* HfTi2Al in Cmcm, No. 63: r²SCAN ε_2 at 0.5 eV excluding the intraband (Drude) term 90, ε_2 at 0.75 eV excluding the intraband (Drude) term 57, ε_2 at 1 eV excluding the intraband (Drude) term 41, ε_2 at 1.25 eV excluding the intraband (Drude) term 34, ε_2 at 1.5 eV excluding the intraband (Drude) term 25, ε_2 at 2 eV excluding the intraband (Drude) term 23
* F-43m GaAs(110) on I4/mmm Bi2O2Te(103): r2SCAN+rVV10 interface separation energy 0.651 J m⁻², shortest interatomic distance across the interface 1.93 angstrom, interface dipole 0.440 eV
* BaPt5 in P6/mmm, No. 191, (10-11) slab, outermost layer Pt, subsurface BaPt2: r²SCAN workfunction 3.97 eV
* C7H3F2As in P21/m, No. 11: HSE06+D3 calculated smallest direct gap 3.364 eV
* Mg3NiO4 in Cmmm, No. 65: LDA (remark: doubtful: it includes the strain energy of another functional's geometry) formation energy from the elements -2.53 eV per atom
* Zn2SnPbSb4 in I-4: SevenNet-l3i5 (machine-learned potential) B_0 40 GPa
* Au5Ga2Sn2 in C2/m, No. 12: r²SCAN Au 5d orbital occupancy per atom 9.6, occupied Au 5d band centre relative to E_F -4.86 eV, Ga 4s orbital occupancy per atom 1.4, occupied Ga 4s band centre relative to E_F -6.40 eV, Ga 4p orbital occupancy per atom 2.2, occupied Ga 4p band centre relative to E_F -3.74 eV
* Nb5Ru10AlB4 in P4/m, No. 83: r²SCAN L* 80, a* (CIELAB colour) -1, b* coordinate in CIELAB colour space 0.00, CIE 1976 a,b chroma 1
* CaYPt in C2/m, No. 12: r²SCAN average Bader volume of Ca 18.6 Å³, average Bader volume of Y 23.0 Å³, average Bader volume of Pt 46.0 Å³
* Ti5AlGeSi8 in I41/a, No. 88: r²SCAN volume per atom 14.5 Å3/atom
* NaTlMnCl4 in P21/m, No. 11: r2SCAN+U+rVV10 Tl 6s orbital occupancy per atom 2.0, Tl 6s-band center vs. VBM (occupied states) -3.16 eV, Tl 6p orbital occupancy per atom 0.7, Mn 3d orbital occupancy per atom 5.2, Mn 3d-band center vs. VBM (occupied states) -2.52 eV, Cl 3p orbital occupancy per atom 5.6
* SrCuSb in P63/mmc, No. 194, small electron polaron: r2SCAN+rVV10 (remark: no self-trapped carrier was found) self-trapping energy E_ST 0.00 eV
* Li2HfWO6 in R3, No. 146: HSE calculated direct band gap 4.75 eV
* C2H2N6O4 in P21/c, No. 14, at 4.5 GPa: HSE06+D3(BJ) calculated smallest direct gap 4.686 eV
* TiTcO4 in P1, No. 1: r2SCAN+U density 5.90 g/cm3, formation energy with respect to competing phases 146 meV atom⁻¹
* TaNb4S4 in I4/m, No. 87, (110) slab: RPBE RPBE-calculated adsorption energy E_ads for CO -1.18 eV